DFT results

When KBaGe3Te in #63 is calculated with r²SCAN+rVV10, the unit cell volume (24 atoms) is 759.1 Å³.